Computed values

| Compound | Space group | System | Functional | Remark | Result |
|---|---|---|---|---|---|
| terbium tantalate | No. 15 | V_Ta center, under the most favorable growth conditions for the defect | r2SCAN with HSE06 band edges | - | formation energy at the VBM for charge state +3 2.84 eV; formation energy at the VBM for charge state +2 2.82 eV; formation energy at the VBM for charge state 0 5.45 eV; formation energy at the VBM for charge state -1 7.48 eV; formation energy at the VBM for charge state -2 10.11 eV; formation energy at the VBM for charge state -3 12.80 eV |
| BaPt2SbAs | P21/m | - | r2SCAN meta-GGA | - | EFG tensor eigenvalue Vzz for Ba -4.20 ×10²¹ V/m²; Ba quadrupolar asymmetry parameter ηQ 0.32; magnitude of e²qQ/h at the Ba site 24.0 MHz; highest ν_NQR(Ba) 12.2 MHz; EFG tensor eigenvalue Vzz for Sb 6.61 ×10²¹ V/m²; Sb quadrupolar asymmetry parameter ηQ 0.05 |
| NpMgRbBr₆ | No. 163 | - | r2SCAN+rVV10 | - | E_form -1.8 eV/atom |
| Sn₃TiS₅Se₃ | No. 160 | - | HSE06 hybrid DFT | - | calculated minimum direct band gap 1.022 eV; harmonic mean of the directional hole effective masses 0.668 m₀ |
| MoSn₇Ag₁₆Se₁₆S₈ | No. 6 | - | r2SCAN+rVV10 | - | E_form -0.3 eV/atom |
| Al₂Cu₃PdTi₂ | No. 115 | - | r2SCAN meta-GGA | - | Al 3p orbital occupancy per atom 2.8; mean energy of the filled aluminum 3p states measured from the Fermi level -3.49 eV |
| MnMg₂₂Cu₂O₂₈ | No. 12 | - | r2SCAN+U | the magnetic order is undecided | net spin moment 0.0 μB per atom |
| GeOF₂ | No. 52 | positive charge carriers (holes) | r2SCAN + SOC | The holes are so heavy that they may hop rather than move in bands, which the calculation assumes | Seebeck coefficient at 900 K and a carrier concentration of 1e+18 cm⁻³ 899 uV/K; Seebeck coefficient at 900 K and a carrier concentration of 1e+19 cm⁻³ 700 uV/K; Seebeck coefficient at 900 K and a carrier concentration of 1e+20 cm⁻³ 502 uV/K; Seebeck coefficient at 900 K and a carrier concentration of 1e+21 cm⁻³ 302 uV/K |
| Mg6ZnVO8 | P4/mmm | - | HSE06 hybrid DFT | - | calculated bandgap 2.2 eV |
| L12 Pt3In | Pm-3m | at 300 K | r2SCAN meta-GGA | - | cubic force at classical thermal amplitudes (% of harmonic) 17; four-phonon scattering as a percentage of all scattering of heat-carrying phonons 9; percent of lattice heat conduction due to interband phonon tunneling 4 |
| Pbam Bi2Al4O9(001) on Fd-3m C(100) | - | - | r2SCAN+rVV10 | - | d_min (film–substrate) 1.22 Å; dipole-induced potential shift at the interface -0.630 eV |
| Ca5Pb4Al | P4/mmm | - | rev-vdW-DF2 | - | D(E) averaged from about 0.2 eV below to about 0.2 eV above EF 0.411 states/eV per atom |